First-principles data

Crystal & Symmetry & Case & Functional & Remark & Result & experiment \\
\hline
C$_2$H$_6$N$_4$O & P2$_1$/c, #14 & - & r2SCAN+rVV10 & without LO-TO splitting & top zone-centre optical mode 3595 cm⁻¹ & - \\
CsPbBrCl$_2$ & P4/mbm, #127 & - & r2SCAN+rVV10 & - & centre of gravity of the occupied Br 4p states with respect to the top of the valence band -2.37 eV; Cl 3p orbital occupancy per atom 5.6; centre of gravity of the occupied Cl 3p states with respect to the top of the valence band -2.60 eV & - \\
Na$_2$SO$_4$ & I-42m, #121 & - & AFQMC & - & cohesive energy per atom 4.257 eV per atom & Na2SO4 (Fddd): cohesive energy 2877.2 kJ/mol (enthalpy of atomisation at 298.15 K) \\
F & R-3m & at 4 GPa & r2SCAN+D4 & - & theoretical minimum vertical band gap 3.192 eV & - \\
CuFeS$_2$ & I-4, #82 & ε_[001] = +3%, uniaxial & PBEsol & - & net magnetic moment μ 0.00 μB/atom & - \\
GdLuCu$_2$O$_2$Te$_2$ & P4mm, #99 & - & r2SCAN shifted to the HSE06 gap & - & theoretical absorption onset relative to the band gap 0.23 eV; direct optical absorption onset E$_{onset}$ at 10 μm⁻¹ 3.09 eV; linear absorption coefficient (direct transitions, 589 nm) 0.00 per μm; ideal PCE at 0.5 μm absorber thickness (direct transitions only) 15.8 % & - \\
A15 V$_3$Ga & - & - & HSE12s & - & lowest optical-branch frequency at the BZ center (negative for an imaginary mode) -161.9 cm⁻¹ & - \\
MgSe$_2$(110) (Pa-3) deposited on SrTiO$_3$(110) (Pm-3m), lattice match 2 & - & - & r2SCAN+rVV10 & - & work of separation 1.12 J/m^2; minimum interfacial distance 1.95 Å; interfacial dipole 1.14 eV & - \\
TaV$_5$C$_6$ (010) surface & C2/m, #12 & film 4.4 angstroms in thickness & HSEsol & doubtful: it includes the strain energy of another functional's geometry & E$_{surf}$ 3.67 J/m^2 & - \\
O3-NaRhO$_2$ & R-3m, #166 & - & HSE06 & - & formation energy from the elements -1.30 eV per atom & - \\
Mn$_3$Zn & P4/mmm, #123 & - & r2SCAN+SOC & - & magnetization due to electron spin 0.75 T & - \\
MgV4O9 & P4/n & - & r2SCAN+U shifted to the HSE06 gap & - & refractive index n (λ → ∞) 2.02; ε$_∞$ 4.10; refractive index at 589 nm 2.07; optical anisotropy Δn in the long-wavelength limit 0.276; birefringence Δn at 589 nm 0.290; constringence 30 & - \\
La$_3$Ga$_4$Cl & I4/mcm, #140 & electron carriers & HSE06+SOC & - & (PF/τ)_max (300 K) 0.26 ×10¹⁰ W/(m K² s); (PF/τ)_max (600 K) 0.16 ×10¹⁰ W/(m K² s) & - \\
CoZn & P4/nmm, #129 & - & r²SCAN & - & formation energy from the elements 0.00 eV per atom & - \\
BaSn$_2$Bi$_2$ & R-3m, #166 & - & r2SCAN+rVV10 & - & EFG tensor eigenvalue V$_{zz}$ for Ba -0.34 ×10²¹ V/m²; asymmetry parameter η of the Ba EFG tensor 0.00; magnitude of e²qQ/h at the Ba site 1.94 MHz; highest Ba NQR frequency 0.969 MHz; EFG tensor eigenvalue V$_{zz}$ for Sn -3.27 ×10²¹ V/m²; asymmetry parameter η of the Sn EFG tensor 0.00 & - \\
Ti$_6$Pd$_5$Sb & Cmmm, #65 & - & r²SCAN & - & orbital-resolved DOS at E$_F$ for Ti 3d (eV⁻¹ per Ti atom) 1.04; orbital-resolved DOS at E$_F$ for Pd 4d (eV⁻¹ per Pd atom) 0.22; orbital-resolved DOS at E$_F$ for Sb 5s (eV⁻¹ per Sb atom) 0.022; orbital-resolved DOS at E$_F$ for Sb 5p (eV⁻¹ per Sb atom) 0.16 & - \\